DFT results

GGA-PBEsol gives ordered Ga0.25Al0.75As (P-4m2, #115) (remark: without LO-TO splitting) a maximum zone-center phonon frequency (no LO-TO splitting) of 385 cm^-1.

derived from our DFT code (HSE06) and from r²SCAN's bands fitted to HSE06's (with spin-orbit coupling) predicts that gamma-Mg2SiO4 (temperature: 300, bands: hse06, carriers: electrons, doping: 19) has a theoretical band gap with SOC of 6.99 eV. As measured, Mg2SiO4 (forsterite, Pnma) has a band gap of 8.7 eV (300 K, normal-incidence specular reflectance).

r2SCAN meta-GGA predicts that PtLi2Si (P6_3/mmc, #194) has an atomic volume of 15.6 Å³/atom.

VASP (PBEsol with hybrid band edges) gives AlSb, doped with 10^20.7 cm⁻³ Zn, grown at 700 °C with anion share 0.6 a log10 of the hole concentration in cm⁻³ of 19.77, an acceptor transition level relative to the VBM of 0.0335 eV and a solute supersaturation Δμ of 0.200 eV.

mBJ gives Ag2CO3 (C2/m, #12) (remark: doubtful) a mh* (harmonic average over directions) of 1.797 mₑ.

r²SCAN+rVV10 gives HfZrSiBr2 (P3m1) an atomic volume of 23.7 Å³/atom.

rev-vdW-DF2 predicts that InCl3 (P6_3/mmc, #194) has an E_f of -1.12 eV per atom. When InCl3 (C2/m) is measured, the formation enthalpy is -537 kJ/mol (298 K).

SevenNet-0 (machine-learned potential) gives PdTe2 (P-3m1) (+0.8% biaxial strain in the (0001) plane) a frequency of the lowest Γ-point optical mode (negative values denote imaginary frequencies) of 56.62 cm^-1.

PET-MAD-S 1.6 (machine-learned potential) gives AlTi2N (P6_3/mmc, #194) an atomic volume of 13.2 Å³/atom.

r²SCAN+rVV10 gives Al2NaRbTe4 (I422, #97) an E_f of -0.87 eV per atom.

r²SCAN+D4 predicts that P4Se4 (C2/c, #15) has a density of 3.53 g cm⁻³ and a ΔE vs. competing phases of 56 meV per atom.

r2SCAN meta-GGA gives diamond (C) (+1.6% strain applied along the [001] axis) an E(ε) − E(0) of 4.545 meV per atom and a uniaxial stress (tension positive) of 17.18 GPa.